{"compound": "Mg-Zn-Ga compound Mg6ZnGa", "space_group": "Amm2, #38", "method": "r2SCAN", "CIELAB lightness": 95, "a* coordinate in CIELAB color space": 0.00, "CIELAB b*": -1, "C* (CIELAB color)": 1}
{"compound": "V-Co-Ni-Pt compound VCoNiPt", "space_group": "Pmmm, #47", "method": "r2SCAN", "CIELAB lightness": 87, "a* coordinate in CIELAB color space": 0.00, "CIELAB b*": 2, "C* (CIELAB color)": 2}